EuAlBO4 in I-4, No. 82 by r2SCAN+U, with Eu²⁺ and U = 5 eV -> Eg (r2SCAN+U, 4f electrons included) 3.43 eV
Eu2PO3N in C2/m, No. 12 by r2SCAN+U, with Eu²⁺ and U = 5 eV -> Eg (r2SCAN+U, 4f electrons included) 2.24 eV
SrEu2F6 in Immm by r2SCAN+U, with Eu²⁺ and U = 5 eV -> Eg (r2SCAN+U, 4f electrons included) 2.53 eV